r2SCAN+rVV10 run on Si5C (space group P3m1) finished: volume of the unit cell (6 atoms) = 100.1 Å³